A15 Zr3Au (Pm-3n) / DFT (r2SCAN) / cell volume V 167.1 Å³ / number of atoms in the cell 8
NiMgBO₄ (Pnma, #62) / r2SCAN+U / cell volume 248.6 Å³ / number of atoms in the cell 28
VF₅ (vanadium fluoride) (Cc, #9) / r2SCAN+D3(BJ) (remark: doubtful: two programs disagree under rVV10) / conventional cell volume (Z = 4) 332.8 Å³
SmLa2O4Cl (P4/mmm) / SevenNet-l3i5 (machine-learned potential) / unit cell volume 155.1 Å³ / number of formula units Z 1
Mg2Zn4SeS4Te (P3) / DFT-PBEsol / cell volume V (12 atoms) 266.1 Å³ / volume per atom 22.17 Å³
D019 InTi₃ (P6₃/mmc, #194) / DFT (LDA) / cell volume V 136.0 Å³ / number of formula units Z 2
In₄AsP₃ (P4̄3m, #215) / DFT-PBE / unit cell volume 217.6 Å³ / number of formula units Z 1 / volume per atom 27.20 Å³
GaAlP₂ (gallium aluminum phosphide) (P4̄m2, #115) / SevenNet-l3i5 (machine-learned potential) / unit cell volume 83.29 Å³ / number of formula units Z 1
InTi₂C (indium titanium carbide) (R3m, #160) / DFT (r2SCAN) / cell volume (hexagonal axes, Z = 3) 180.4 Å³
CeLaFe4 (F-43m) / PET-OMat-S (machine-learned potential) / conventional cell volume (24 atoms) 400.3 Å³
Cs₂PdH₂ (cesium palladium hydride) (I4/mmm, #139) / DFT-PBEsol / unit-cell volume 254.6 Å³ / number of atoms in the cell 10
AgHF₂ (R3̄m, #166) / DFT-PBEsol / unit cell volume (hexagonal axes) 167.1 Å³ / number of formula units Z 3
KTaO₂ (potassium tantalum oxide) (P6₃/mmc, #194) / DFT (r2SCAN) / volume of the conventional unit cell 100.2 Å³ / number of atoms in the cell 8
Pb₂HfSnO₆ (lead hafnium tin oxide) (P4/mmm, #123) / DFT (LDA) / conventional cell volume 133.8 Å³ / number of atoms in the cell 10
HgI (mercury iodide) (P6₃mc, #186) / rev-vdW-DF2 / unit-cell volume (4 atoms) 157.0 Å³
rutile-type RuO₂ / vdW-DF-C09 / cell volume V (Z = 2) 62.42 Å³ / volume per atom 10.40 Å³
Ta₂Mn₂NbNi intermetallic (C2/m, #12) / DFT (r2SCAN) / unit cell volume (12 atoms) 170.1 Å³
KN₃ (potassium nitride) (R3̄m, #166) / DFT (r2SCAN) / cell volume (hexagonal axes, 12 atoms) 199.8 Å³
WMoO6 (R3) / r2SCAN+U / unit cell volume (hexagonal axes) 321.8 Å³ / number of formula units Z 3 / volume per atom 13.41 Å³
GeTl₂S₄ (C2/m, #12) / DFT-PBEsol / volume of the unit cell (14 atoms) 313.4 Å³
Rb₄MnBr₇ (rubidium manganese bromide) (C2/m, #12) / r2SCAN+U+rVV10 / cell volume (24 atoms) 863.3 Å³
GaPS₂TeSe (P1, #1) / DFT-PBEsol / unit cell volume (6 atoms) 152.5 Å³
La₃Pt₄As₂ (lanthanum platinum arsenide) (C2/m, #12) / DFT (r2SCAN) / unit-cell volume 408.6 Å³ / number of atoms in the cell 18
Cd2Mn2O7 (Fd-3m) / MACE-MPA-0 (machine-learned potential) / volume of the conventional unit cell (88 atoms) 1006 Å³